At the MACE-MPA-0 (machine-learned potential) level, In2Al2BAs5 [R3m] shows a volume of the unit cell (hexagonal axes) of 719.9 Å³, a number of formula units Z of 3 and a volume per atom of 24.00 Å³. According to PET-MAD-S 1.6 (machine-learned potential), ZnMgSr2N [P4/mmm] has a volume of the unit cell of 121.0 Å³ and a number of atoms in the cell of 5. At the LDA level, IrCoCdSi [P4mm] shows a volume of the unit cell (4 atoms) of 52.76 Å³. At the r2SCAN level, AlScCO [P63mc] shows a volume of the unit cell of 92.80 Å³ and a number of formula units Z of 2. At the PBEsol level, Pt2GeSn [Pmmn] shows a volume of the unit cell of 147.5 Å³ and a number of formula units Z of 2. At the SG4 level, In3AlAu4Ti4 [Imm2] shows a volume of the unit cell of 420.6 Å³, a number of atoms in the cell of 24 and a volume per atom of 17.52 Å³. At the r2SCAN level, PtFeSr4O8 [Cmmm] shows a volume of the unit cell of 382.2 Å³ and a number of atoms in the cell of 28. At the HSE06 level, CuLiS [Fddd] shows a volume of the unit cell (48 atoms) of 813.6 Å³ and a volume per atom of 16.95 Å³. At the r2SCAN level, TaAcSr2O6 [P21/c] shows a volume of the unit cell of 311.4 Å³, a number of atoms in the cell of 20 and a volume per atom of 15.57 Å³. According to PBEsol+D3(BJ), chalcopyrite zinc germanium diarsenide has a volume of the unit cell of 347.9 Å³, a number of formula units Z of 4 and a volume per atom of 21.75 Å³. At the SevenNet-l3i5 (machine-learned potential) level, NiLaCd2 [Cmcm] shows a volume of the unit cell (Z = 4) of 358.7 Å³. At the r2SCAN+rVV10 level, B2 VRu [Pm-3m] shows a volume of the unit cell of 26.68 Å³, a number of atoms in the cell of 2 and a volume per atom of 13.34 Å³. At the SevenNet-0 (machine-learned potential) level, BiPd6Ta [P4/mmm] shows a volume of the unit cell (8 atoms) of 135.8 Å³. According to HSE06+D3, Nd3Au3Sb4 [I-43d] has a volume of the unit cell (40 atoms) of 958.0 Å³ and a volume per atom of 23.95 Å³. At the PET-MAD-S 1.6 (machine-learned potential) level, Pb2CSi [R3m] shows a volume of the unit cell (hexagonal axes, Z = 3) of 293.5 Å³. At the PET-OMat-S (machine-learned potential) level, Ga2Pt4MnRe [R-3m] shows a volume of the unit cell (hexagonal axes) of 370.4 Å³, a number of atoms in the cell of 24 and a volume per atom of 15.43 Å³. At the r2SCAN level, ErKTe2 [R-3m] shows a volume of the unit cell (hexagonal axes, Z = 3) of 420.1 Å³ and a volume per atom of 35.01 Å³. According to r2SCAN, Ba2AgTeO6 [I4/m] has a volume of the unit cell (Z = 2) of 294.4 Å³. At the HSE12s level, CuNaS [P63/mmc] shows a volume of the unit cell of 108.1 Å³ and a number of formula units Z of 2. At the PBE+D3(BJ) level, Al2TeSe [R3m] shows a volume of the unit cell (hexagonal axes) of 328.7 Å³ and a number of atoms in the cell of 12. According to r2SCAN, Zr6AlN4 [Cmcm] has a volume of the unit cell of 633.6 Å³ and a number of atoms in the cell of 44. According to PET-OMat-S (machine-learned potential), BTaC2 [P3m1] has a volume of the unit cell of 83.88 Å³ and a number of atoms in the cell of 8. At the HISS level, SrAg4Zn [P-6m2] shows a volume of the unit cell (Z = 1) of 131.0 Å³ and a volume per atom of 21.83 Å³. According to RPBE, Mo4Y2O15 [P21/c] has a volume of the unit cell (42 atoms) of 753.5 Å³.